formula & symmetry & theory & result \\
\hline
ScHf$_4$Ti & #5 & r²SCAN & electrons per atom (filled shells, Sc 3d) 1.8; band centre from the Fermi level (filled shells, Sc 3d) -1.38 eV; electrons per atom (filled shells, Hf 5d) 3.1; band centre from the Fermi level (filled shells, Hf 5d) -1.53 eV; electrons per atom (filled shells, Ti 3d) 2.8; band centre from the Fermi level (filled shells, Ti 3d) -1.16 eV \\
FeNi5As & P4/mmm & r²SCAN & electrons per atom (filled shells, Fe 3d) 6.5; band centre from the Fermi level (filled shells, Fe 3d) -3.93 eV; electrons per atom (filled shells, Ni 3d) 8.9; band centre from the Fermi level (filled shells, Ni 3d) -2.26 eV; electrons per atom (filled shells, As 4s) 1.6; band centre from the Fermi level (filled shells, As 4s) -12.70 eV \\
Cu$_4$ZrTe$_4$ & #121 & r2SCAN+rVV10 & electrons per atom (filled shells, Cu 3d) 9.8; band centre from the valence band top (filled shells, Cu 3d) -2.37 eV; electrons per atom (filled shells, Zr 4d) 3.2; band centre from the valence band top (filled shells, Zr 4d) -2.65 eV; electrons per atom (filled shells, Te 5s) 1.8; band centre from the valence band top (filled shells, Te 5s) -11.54 eV \\
Sc$_2$Pd$_6$Al & #166 & r²SCAN & electrons per atom (filled shells, Sc 3d) 1.6; band centre from the Fermi level (filled shells, Sc 3d) -2.50 eV; electrons per atom (filled shells, Pd 4d) 9.4; band centre from the Fermi level (filled shells, Pd 4d) -3.21 eV; electrons per atom (filled shells, Al 3p) 2.1; band centre from the Fermi level (filled shells, Al 3p) -3.67 eV \\